{"formula": "Ta₃VRu₄", "sg": "Pmmm, orthorhombic", "xc": "r2SCAN meta-GGA", "ρλ product along the least favorable axis [×10⁻¹⁶ Ω m²]": 24.0}
{"formula": "Mg₂HfSnO₆", "sg": "R3, rhombohedral", "xc": "r2SCAN meta-GGA", "highest polar longitudinal optical phonon frequency [cm⁻¹]": 741}
{"formula": "CoNi4Rh2Ir", "sg": "P2/m", "xc": "r2SCAN meta-GGA", "EFG Vzz (Co) [×10²¹ V/m²]": 3.17, "magnitude of the Co quadrupole coupling constant [MHz]": 32.2, "Co NQR frequency ν_NQR (highest line) [MHz]": 6.87}
{"formula": "magnesia", "sg": "Fm-3m, cubic", "case": "defect pair of the Mg vacancy and N replacing O", "xc": "HSE06 hybrid DFT", "remark": "N_O–v_Mg(+5) may not be converged; N_O–v_Mg can rearrange into a lower defect", "M_tot (q = +5) [Bohr magnetons]": 0}